Task: estimate the HSE06 hybrid DFT result for TaNb₂W₂Ti (Cmmm).
Answer: cell volume (12 atoms) 203.6 Å³ and volume per atom 16.97 Å³

Q: What does r2SCAN meta-GGA give for BaMn₂Bi₂ (P-3m1) (remark: not the ground state)?
A: The cell volume is 165.2 Å³ and the number of formula units Z is 1.

Q: What does r2SCAN meta-GGA give for Mo3Rh (Immm)?
A: The cell volume (8 atoms) is 121.9 Å³ and the volume per atom is 15.24 Å³.

Q: What does r2SCAN meta-GGA give for YScIn2N4 (P4mm)?
A: The cell volume is 103.5 Å³ and the number of atoms in the cell is 8.

Q: What does SevenNet-l3i5 (machine-learned potential) give for SrZrGe2O7 (C2)?
A: The cell volume (Z = 2) is 318.2 Å³.

Task: estimate the r2SCAN meta-GGA result for Sr₂OI₂ (Ibam).
Answer: cell volume (Z = 4) 643.3 Å³

Q: What does r2SCAN meta-GGA give for KNaO (P4/nmm)?
A: The cell volume (6 atoms) is 104.5 Å³ and the volume per atom is 17.42 Å³.

Task: estimate the r2SCAN+rVV10 result for As (P-3m1).
Answer: cell volume 477.5 Å³ and number of atoms in the cell 19

Task: estimate the LDA+U+SOC result for NaCl-type MgTe.
Answer: cell volume 200.1 Å³, number of formula units Z 4 and volume per atom 25.01 Å³

Q: What does SevenNet-l3i5 (machine-learned potential) give for Fe2Ag4GaSi (R-3m)?
A: The cell volume (hexagonal axes) is 391.6 Å³, the number of formula units Z is 3 and the volume per atom is 16.32 Å³.

Task: estimate the r2SCAN meta-GGA result for SrCa2O3 (Immm).
Answer: cell volume 179.2 Å³ and number of atoms in the cell 12

Q: What does PET-OMAD-S (machine-learned potential) give for ZrMoPBr (Pmm2)?
A: The cell volume (Z = 1) is 75.51 Å³.

Q: What does r2SCAN meta-GGA give for Pd₅Ag₄ (I4/mmm)?
A: The cell volume (18 atoms) is 285.4 Å³.

Q: What does SevenNet-l3i5 (machine-learned potential) give for BaPdZnAs2 (I-4m2)?
A: The cell volume (Z = 2) is 226.0 Å³.

Task: estimate the HISS result for cubic perovskite CaZrO₃.
Answer: cell volume (5 atoms) 68.54 Å³

Q: What does r2SCAN meta-GGA give for BaCa3Zr2Ti2O12 (R3m)?
A: The cell volume (hexagonal axes) is 787.4 Å³ and the number of formula units Z is 3.

Q: What does SevenNet-0 (machine-learned potential) give for NiAg4Cu3 (C2/m)?
A: The cell volume is 240.1 Å³ and the number of formula units Z is 2.

Task: estimate the r2SCAN meta-GGA result for YbNi₄Au (F-43m).
Answer: cell volume (24 atoms) 327.1 Å³

Task: estimate the r2SCAN meta-GGA result for LiMgAgZn (F-43m).
Answer: cell volume 263.5 Å³ and number of atoms in the cell 16

Task: estimate the MACE-MPA-0 (machine-learned potential) result for KH₂PO₃S (Cm).
Answer: cell volume 243.0 Å³, number of formula units Z 2 and volume per atom 15.19 Å³

Q: What does r2SCAN meta-GGA give for Y2Te2S (R-3m)?
A: The cell volume (hexagonal axes) is 474.3 Å³, the number of formula units Z is 3 and the volume per atom is 31.62 Å³.

Q: What does r2SCAN meta-GGA give for CuScW₂O₈ (P-1)?
A: The cell volume is 142.8 Å³, the number of formula units Z is 1 and the volume per atom is 11.90 Å³.

Task: estimate the r2SCAN+rVV10 result for FeRhSe₂ (P-4m2).
Answer: cell volume 80.00 Å³ and number of atoms in the cell 4

Q: What does r2SCAN+D3(BJ) give for Zn₆S₅Se (P31m)?
A: The cell volume is 237.3 Å³ and the number of formula units Z is 1.

Task: estimate the SevenNet-0 (machine-learned potential) result for NaMoAl₂F₆ (Fm-3m).
Answer: cell volume 643.4 Å³ and number of formula units Z 4

Task: estimate the GFN1-xTB (tight binding) result for ZnIn₆SnN₈ (P3m1).
Answer: cell volume 258.7 Å³ and number of formula units Z 1

Q: What does GGA-PBE give for B20 CrGe?
A: The cell volume is 109.8 Å³ and the number of atoms in the cell is 8.

Task: estimate the GGA-PBE result for Cd₂Zn₂S₃Se (Pmm2).
Answer: cell volume (8 atoms) 190.7 Å³

Q: What does HSEsol give for Co2Fe7 (P-31m) (remark: doubtful: the cells may be in different spin or electronic states, so their differences needn't come from the stated change)?
A: The cell volume (9 atoms) is 85.67 Å³.

Q: What does r2SCAN+D3(BJ) give for Al₃ScO₆ (R-3)?
A: The cell volume (hexagonal axes) is 574.6 Å³ and the number of atoms in the cell is 60.

Q: What does r2SCAN+rVV10 give for BiScTe₃ (C2/m)?
A: The cell volume is 655.6 Å³ and the number of formula units Z is 4.

Q: What does r2SCAN meta-GGA give for CoInSn₂ (Cmmm)?
A: The cell volume is 344.6 Å³ and the number of formula units Z is 4.